## MoCrP4 (space group Cm)
PET-OMat-S (machine-learned potential) results
unit cell volume (12 atoms): 164.6 Å³

## NaLiAl2Te4 (space group I-4)
r²SCAN+rVV10 results
unit cell volume (16 atoms): 508.2 Å³

## Fe2Pt2PdNi3 (space group Pmm2)
PET-OMat-S (machine-learned potential) results
unit cell volume (8 atoms): 104.0 Å³

## SnPb5Te6 (space group P-31m)
PBEsol results
unit cell volume (Z = 1): 402.6 Å³
volume per atom: 33.55 Å³

## Zn4CuSi (space group P4/mmm)
HSE06 results
unit cell volume: 99.02 Å³
number of formula units Z: 1

## MoIr (space group Pnma)
PET-OMAD-S (machine-learned potential) results
unit cell volume (Z = 8): 232.6 Å³

## Hf2Te (space group C2/m)
r²SCAN+rVV10 results
unit cell volume: 568.6 Å³
number of formula units Z: 8

## NaTi4O8 (space group P-1)
r²SCAN+U results
unit cell volume: 588.6 Å³
number of formula units Z: 4
volume per atom: 11.32 Å³

## NaCuThTe3 (space group Cmcm)
r²SCAN+rVV10 results
unit cell volume: 722.9 Å³
number of formula units Z: 4

## ZnCP2 (space group I-42d)
r2SCAN results
unit cell volume (Z = 8): 766.8 Å³

## K2CaH4 (space group I4/mmm)
r2SCAN results
unit cell volume (14 atoms): 273.7 Å³

## Rb2MgSnSe4 (space group I-42m)
r²SCAN+rVV10 results
unit cell volume: 471.5 Å³
number of atoms in the cell: 16
volume per atom: 29.47 Å³